DFT results

Formula; Symmetry; Functional; Result
RbBa3; P63/mmc; LDA; "cell volume V 467.5 Å³; number of atoms in the cell 8"
TlNaBi2Ti4O12; Amm2; HSE06; "cell volume V 541.1 Å³; number of atoms in the cell 40; volume per atom 13.53 Å³"
MoW2Zr; P2/m; EAM (force field); "cell volume V (4 atoms) 68.02 Å³; volume per atom 17.00 Å³"
AlRu3; Pm-3n; r²SCAN; "cell volume V 111.0 Å³; number of atoms in the cell 8"
Ag4SrBa3S6; Cm; r²SCAN; "cell volume V (28 atoms) 705.8 Å³; volume per atom 25.21 Å³"
Fe8In2Sn; C2/m; r²SCAN; cell volume V (22 atoms) 313.1 Å³
InAgNi2; Fm-3m; LDA; cell volume V (Z = 4) 219.3 Å³
Au2CsAs; Pnma; r²SCAN; "cell volume V 525.4 Å³; number of atoms in the cell 16"
Ga4N2PAs; I-42m; r2SCAN+D3(BJ); cell volume V (16 atoms) 251.8 Å³
SmCsTe2; R-3m; PBE; "cell volume V (hexagonal axes) 497.3 Å³; number of atoms in the cell 12"
MoNb; Pm-3m; r²SCAN; "cell volume V 33.36 Å³; number of atoms in the cell 2; volume per atom 16.68 Å³"
Cu2La2O5; P4/mmm; r²SCAN; cell volume V (Z = 2) 239.2 Å³
Bi2S2Se; Immm; PET-OMat-S+D3(BJ) (machine-learned potential); "cell volume V 293.4 Å³; number of formula units Z 2; volume per atom 29.34 Å³"
MgZrRuRh; P-42m; PBEsol; "cell volume V 252.6 Å³; number of atoms in the cell 16"
ZrGaSe; I4/mmm; r²SCAN; "cell volume V (Z = 4) 230.8 Å³; volume per atom 19.23 Å³"
Bi2MgSrCs2; P-4m2; MS-B86bl; cell volume V (Z = 1) 279.6 Å³
MgS2; Pa-3; r²SCAN; "cell volume V (Z = 4) 226.8 Å³; volume per atom 18.90 Å³"
PdNiCs2F6; Fm-3m; r2SCAN+U; "cell volume V 625.2 Å³; number of formula units Z 4; volume per atom 15.63 Å³"
CsMg2(BF4)5; P-1; r²SCAN; cell volume V (56 atoms) 883.7 Å³
Al4Ba; I4/mmm; PBE; "cell volume V 236.5 Å³; number of formula units Z 2"
BaSBr; Immm; r²SCAN; "cell volume V 427.1 Å³; number of atoms in the cell 12"
Al3ScC3; P63/mmc; r²SCAN; "cell volume V 162.1 Å³; number of formula units Z 2"
Cr3GdB4O12; R32; PBE+U; "cell volume V (hexagonal axes) 610.8 Å³; number of formula units Z 3"
MoB3As5; P3m1; r²SCAN; cell volume V (Z = 2) 277.0 Å³